Calculated properties

When monoclinic Ca$_{4}$TeSe$_{3}$ (P2/c) is calculated with r2SCAN+rVV10, the energy above the convex hull is 20 meV per atom, the cohesive energy E$_{c}$ is 4.65 eV/atom, the density is 3.99 g/cm^3 and the formation energy with SOC is -2.211 eV/atom.
When monoclinic V(SO$_{4}$)$_{2}$ (C2/m) is calculated with r2SCAN+U+rVV10, the energy above the convex hull is 70 meV per atom and the density is 2.95 g/cm^3.
We ran r2SCAN meta-GGA on tetragonal TiNF (P4/nmm) and found that its energy above the convex hull is 31 meV per atom, its cohesive energy E$_{c}$ is 5.95 eV/atom and its density is 3.83 g/cm^3.
We ran r2SCAN+rVV10 on rhombohedral Rb$_{4}$HgAs$_{2}$ (R$\bar{3}$m) and found that its energy above the convex hull is 0.0 meV per atom, its cohesive energy E$_{c}$ is 1.99 eV/atom, its density is 3.95 g/cm^3 and its formation energy with SOC is -0.547 eV/atom.
We ran r2SCAN+rVV10 on monoclinic SnHgAg$_2$Te$_2$S$_2$ (C2, no. 5) and found that its energy above the convex hull is 59 meV per atom, its cohesive energy E$_{c}$ is 2.92 eV/atom, its density is 6.29 g/cm^3 and its formation energy with SOC is -0.206 eV/atom.
We ran r2SCAN+rVV10 on C13H13OP (Pc) and found that its energy above the convex hull is 141 meV per atom, its cohesive energy E$_{c}$ is 5.01 eV/atom and its density is 1.37 g/cm^3.
We ran r2SCAN+rVV10 on hexagonal CrSeS (P6$_{3}$mc) and found that its energy above the convex hull is 202 meV per atom, its cohesive energy E$_{c}$ is 3.79 eV/atom and its density is 4.85 g/cm^3.
When Cu2CoSeO6 (C2/c) is calculated with r2SCAN+U, the energy above the convex hull is 133 meV per atom and the density is 5.74 g/cm^3.
We ran r2SCAN meta-GGA on monoclinic Rb$_{4}$GeSiO$_{6}$ (Cm) and found that its energy above the convex hull is 16 meV per atom, its cohesive energy E$_{c}$ is 4.56 eV/atom and its density is 3.96 g/cm^3.
We ran r2SCAN+rVV10 on trigonal CsTlTiBr$_{6}$ (P312) and found that its energy above the convex hull is 114 meV per atom, its cohesive energy E$_{c}$ is 3.26 eV/atom, its density is 4.03 g/cm^3 and its formation energy with SOC is -1.355 eV/atom.
We ran r2SCAN meta-GGA on Sc2Ti2O5S2 (I4/mmm) and found that its energy above the convex hull is 64 meV per atom, its cohesive energy E$_{c}$ is 6.43 eV/atom and its density is 3.64 g/cm^3.
When monoclinic NaAgZrTe$_{3}$ (P2$_{1}$/m) is calculated with r2SCAN+rVV10, the energy above the convex hull is 0.0 meV per atom, the cohesive energy E$_{c}$ is 3.83 eV/atom, the density is 5.98 g/cm^3 and the formation energy with SOC is -0.856 eV/atom.
We ran r2SCAN meta-GGA on cubic Na$_{3}$TcF$_{8}$ (Pm$\bar{3}$m) and found that its energy above the convex hull is 19 meV per atom, its cohesive energy E$_{c}$ is 4.04 eV/atom and its density is 3.75 g/cm^3.
When triclinic LiCrV(P$_{2}$O$_{7}$)$_{2}$ (P1) is calculated with r2SCAN+U, the energy above the convex hull is 7 meV per atom and the density is 3.02 g/cm^3.
We ran r2SCAN+rVV10 on hexagonal Cs$_{3}$Rb$_{3}$Te$_{2}$Se$_{4}$ (P$\bar{6}$2m) and found that its energy above the convex hull is 32 meV per atom, its cohesive energy E$_{c}$ is 2.81 eV/atom, its density is 3.87 g/cm^3 and its formation energy with SOC is -1.091 eV/atom.
When Ba4Mn3ZrO12 (R-3m) is calculated with r2SCAN+U, the energy above the convex hull is 0.0 meV per atom and the density is 6.18 g/cm^3.
We ran r2SCAN meta-GGA on monoclinic Sr$_{2}$ZnRhO$_{6}$ (P2$_{1}$/c) and found that its energy above the convex hull is 0.0 meV per atom, its cohesive energy E$_{c}$ is 4.66 eV/atom and its density is 5.96 g/cm^3.
When CsRb2PaS4 (C2/m) is calculated with r2SCAN+rVV10, the energy above the convex hull is 3 meV per atom, the cohesive energy E$_{c}$ is 4.40 eV/atom, the density is 4.40 g/cm^3 and the formation energy with SOC is -1.708 eV/atom.
We ran r2SCAN+rVV10 on C8H8Br2Pt (P21/c) and found that its energy above the convex hull is 185 meV per atom, its cohesive energy E$_{c}$ is 4.71 eV/atom, its density is 3.43 g/cm^3 and its formation energy with SOC is 0.006 eV/atom.
We ran r2SCAN+rVV10 on triclinic C$_{11}$H$_{9}$CeN$_{2}$O$_{7}$ (P$\bar{1}$) and found that its energy above the convex hull is 151 meV per atom, its cohesive energy E$_{c}$ is 5.43 eV/atom and its density is 2.22 g/cm^3.
When trigonal AgBiMnCl$_{6}$ (P$\bar{3}$1c) is calculated with r2SCAN+U+rVV10, the energy above the convex hull is 11 meV per atom, the density is 4.27 g/cm^3 and the formation energy with SOC is -1.131 eV/atom.
When monoclinic TiTeSe$_{4}$ (C2/m) is calculated with r2SCAN+rVV10, the energy above the convex hull is 28 meV per atom, the cohesive energy E$_{c}$ is 3.67 eV/atom, the density is 5.40 g/cm^3 and the formation energy with SOC is -0.624 eV/atom.
We ran r2SCAN+U on BaV(BO3)2 (R-3) and found that its energy above the convex hull is 41 meV per atom and its density is 4.30 g/cm^3.
When tetragonal Tl$_{2}$ReBr$_{2}$Cl$_{4}$ (I4/mmm) is calculated with r2SCAN+rVV10, the energy above the convex hull is 1 meV per atom, the cohesive energy E$_{c}$ is 3.34 eV/atom, the density is 6.11 g/cm^3 and the formation energy with SOC is -0.962 eV/atom.
We ran r2SCAN meta-GGA on RbK2ZrF7 (Cm) and found that its energy above the convex hull is 5 meV per atom, its cohesive energy E$_{c}$ is 4.86 eV/atom and its density is 3.20 g/cm^3.
We ran r2SCAN meta-GGA on tetragonal BeGaAlSe$_{4}$ (I$\bar{4}$) and found that its energy above the convex hull is 3 meV per atom, its cohesive energy E$_{c}$ is 3.79 eV/atom and its density is 4.46 g/cm^3.
We ran r2SCAN+U on monoclinic Mn$_{2}$P$_{2}$O$_{7}$ (P2$_{1}$/c) and found that its energy above the convex hull is 0.0 meV per atom and its density is 3.74 g/cm^3. Experiment gives Mn2P2O7 (C2/m) a density of 3.71 g/cm³.
When triclinic C$_{14}$H$_{16}$CdN$_{10}$O$_{8}$ (P$\bar{1}$) is calculated with r2SCAN+rVV10, the energy above the convex hull is 206 meV per atom, the cohesive energy E$_{c}$ is 4.81 eV/atom and the density is 2.01 g/cm^3.
We ran r2SCAN+rVV10 on rhombohedral RaSrSe$_{2}$ (R$\bar{3}$m) and found that its energy above the convex hull is 23 meV per atom, its cohesive energy E$_{c}$ is 4.55 eV/atom, its density is 5.64 g/cm^3 and its formation energy with SOC is -2.296 eV/atom.
When TlAgCrCl6 (C2) is calculated with r2SCAN+U+rVV10, the energy above the convex hull is 79 meV per atom, the density is 3.96 g/cm^3 and the formation energy with SOC is -1.004 eV/atom.
When monoclinic BiIn$_{3}$Br$_{6}$ (P2$_{1}$/c) is calculated with r2SCAN+rVV10, the energy above the convex hull is 72 meV per atom, the cohesive energy E$_{c}$ is 2.69 eV/atom, the density is 5.02 g/cm^3 and the formation energy with SOC is -0.715 eV/atom.
When Cs2KInCl6 (Fm-3m) is calculated with r2SCAN+rVV10, the energy above the convex hull is 0.0 meV per atom, the cohesive energy E$_{c}$ is 3.36 eV/atom and the density is 3.28 g/cm^3.